ordered Ge₀.₅Si₀.₅O₂ (space group I4₁md) / rigid-ion Morse (force field) / unit cell volume (24 atoms) 213.5 Å³ / volume per atom 8.894 Å³
Nb₄Li₃ (space group P6/mmm) / LDA / volume of the unit cell 107.8 Å³ / number of formula units Z 1
LuY₂Co₉ (space group R3̄m) / SevenNet-0 (machine-learned potential) / unit cell volume (hexagonal axes, 36 atoms) 517.2 Å³
zinc blende cadmium(II) oxide / LAK / volume of the unit cell 137.3 Å³ / number of atoms in the cell 8 / volume per atom 17.16 Å³
Ag₄AuTe₅ (space group I4/m) / r2SCAN+rVV10 / unit cell volume (20 atoms) 485.2 Å³ / volume per atom 24.26 Å³
silver metavanadate (AgVO₃) (space group R3̄) / r²SCAN / conventional cell volume (hexagonal axes) 356.1 Å³ / number of formula units Z 6
Ga4PAs2Sb (space group Amm2) / GFN1-xTB (tight binding) / unit cell volume 396.9 Å³ / number of formula units Z 2
Na7Co2O6 (space group C2/c) / LAK / unit cell volume 841.8 Å³ / number of atoms in the cell 60
LaScInN₃ (space group Imm2) / PET-OMat-S+D3(BJ) (machine-learned potential) (remark: doubtful: it relaxed to a cell whose proportions differ from the given one's by over 8%) / volume of the conventional unit cell 170.1 Å³ / number of atoms in the cell 12
lead diselenide (PbSe₂) (space group Pnma) / r²SCAN / unit cell volume 378.9 Å³ / number of formula units Z 4
alpha-quartz germanium oxide (space group P3₂21) / GGA-PBEsol / unit cell volume (Z = 3) 122.6 Å³
AgAuSe₄ (space group P2₁/m) / r2SCAN+rVV10 / cell volume 280.1 Å³ / number of atoms in the cell 12
HgAl₂O₄ (space group Fd3̄m) / r2SCAN+rVV10 / unit cell volume (Z = 8) 600.9 Å³
V₂O₂BrCl (space group R3) / GGA-PBE / unit cell volume (hexagonal axes) 1035 Å³ / number of formula units Z 9 / volume per atom 19.17 Å³
Ca₂Bi₂O₅ (space group P2₁/c) / GGA-PBE / volume of the unit cell (18 atoms) 300.6 Å³
BeAg2Br4 (space group I-42m) / SCAN+rVV10 / unit-cell volume (Z = 2) 390.1 Å³ / volume per atom 27.86 Å³
YAu₂Al (space group Fm3̄m) / HSE / cell volume 313.1 Å³ / number of formula units Z 4
Co₉Pt₂Pd (space group P4/mmm) / SevenNet-l3i5 (machine-learned potential) / volume of the unit cell (Z = 1) 146.5 Å³ / volume per atom 12.21 Å³
CoNi₄AlSi₄ (space group Cmmm) / GGA-PBEsol / unit cell volume (20 atoms) 219.5 Å³
GdY₃Ti₄O₁₂ (space group Pm) / GGA-PBEsol (remark: not the ground state) / conventional cell volume (20 atoms) 226.1 Å³
magnesium heptaboride (MgB₇) (space group Imma) / r²SCAN / volume of the unit cell 503.7 Å³ / number of formula units Z 8 / volume per atom 7.870 Å³
LiZnI₅ (space group P2) / r²SCAN / unit cell volume 306.3 Å³ / number of atoms in the cell 7
In₂AlPSb₂ (space group Imm2) / HSE / unit cell volume 355.4 Å³ / number of formula units Z 2
Ni₂MnS₂ (space group P3̄m1) / r²SCAN / unit cell volume 69.65 Å³ / number of atoms in the cell 5 / volume per atom 13.93 Å³